First-principles data

With r²SCAN, we obtain for triclinic GaIrMgO₅ (space group P-1) a conventional cell volume of 162.1 Å³ and a number of atoms in the cell of 16.

Calculations on Cd3Hg5Be2S2Te8 (space group Pm) with HSE yield a unit cell volume of 613.7 Å³ and a number of atoms in the cell of 20.

With PET-OMAD-S (machine-learned potential), we obtain for monoclinic CdHgMg₄S₄Se₂ (space group Pm) a conventional cell volume (12 atoms) of 293.5 Å³.

With PET-MAD-S 1.6 (machine-learned potential), we obtain for trigonal CGe₃ (space group P3m1) a unit cell volume of 68.11 Å³, a number of formula units Z of 1 and a volume per atom of 17.03 Å³.

With rigid-ion Morse (force field), we obtain for alpha-quartz GeO₂ (space group P3₁21) a unit cell volume of 149.6 Å³ and a number of formula units Z of 3.

Calculations on monoclinic Ga₅InS₂Se₄ (space group Cm) with PBE+D3(BJ) yield a conventional cell volume of 585.3 Å³ and a number of formula units Z of 2.

With r²SCAN, we obtain for tetragonal AgAl₂NaSe₄ (space group I-4) a volume of the conventional unit cell (Z = 2) of 407.5 Å³ and a volume per atom of 25.47 Å³.

With MACE-MPA-0+D3(BJ) (machine-learned potential), we obtain for cubic HfO₄Si (space group F-43m) a cell volume V of 558.2 Å³ and a number of atoms in the cell of 24.

Calculations on 1:2 ordered perovskite Ba₃MgNb₂O₉ with revPBE+D3 yield a volume of the conventional unit cell of 205.7 Å³ and a number of atoms in the cell of 15.

Calculations on tetragonal O₂PbZr₂ (space group I4/mmm) with GGA-PBEsol yield a unit cell volume (10 atoms) of 159.5 Å³.

With r²SCAN+rVV10, we obtain for rhombohedral CrCuSe₂ (space group R3m) a conventional cell volume (hexagonal axes) of 225.9 Å³, a number of atoms in the cell of 12 and a volume per atom of 18.83 Å³.

Calculations on hexagonal CeCl₂H (space group P6₃/mmc) with LDA yield a conventional cell volume (Z = 2) of 162.2 Å³ and a volume per atom of 20.28 Å³.